Computed values

Formula	Theory	Remark	Pockels tensor component r23 [pm/V]	Pockels tensor component r31 [pm/V]	Pockels tensor component r33 [pm/V]	Pockels tensor component r42 [pm/V]
laffittite (AgHgAsS₃)	DFT (r2SCAN)	signs depend on the cell's orientation	-2.96	-2.42	2.30	-0.95